Simulation summary

At the rVV10 level, Nb4Si3GeS4 [I-42m] shows a unit cell volume (24 atoms) of 391.5 Å³.

At the r2SCAN+rVV10 level, InBi3 [I-42d] shows a unit cell volume of 501.9 Å³, a number of formula units Z of 4 and a volume per atom of 31.37 Å³.